{"formula": "cubic thallium selenide (TlSe)", "sg": "Fm-3m, cubic", "xc": "DFT-PBE", "unit-cell volume [Å³]": 222.8, "number of atoms in the cell": 8}
{"formula": "W3N", "sg": "P6322", "xc": "DFT-r2SCAN", "unit cell volume (Z = 2) [Å³]": 106.3}
{"formula": "tetragonal Ta2Sn intermetallic", "sg": "I4/mmm, tetragonal", "xc": "DFT-HSE06", "unit cell volume (Z = 2) [Å³]": 113.4}
{"formula": "triclinic LiMoO6P", "sg": "P1, triclinic", "xc": "DFT-r2SCAN", "unit cell volume [Å³]": 99.63, "number of formula units Z": 1}
{"formula": "tetragonal tantalum nickel germanide (TaNiGe)", "sg": "P4/nmm, tetragonal", "xc": "DFT (LDA)", "unit cell volume (6 atoms) [Å³]": 81.95}
{"formula": "AlWN2", "sg": "Imm2", "xc": "AM05", "volume of the conventional unit cell [Å³]": 75.86, "number of formula units Z": 2}
{"formula": "orthorhombic B4CN4", "sg": "Fmm2, orthorhombic", "xc": "DFT-PBE", "unit cell volume (Z = 8) [Å³]": 852.5}
{"formula": "cubic lead selenide (PbSe2)", "sg": "Pa-3, cubic", "xc": "SevenNet-0 (machine-learned potential)", "conventional cell volume [Å³]": 388.2, "number of formula units Z": 4}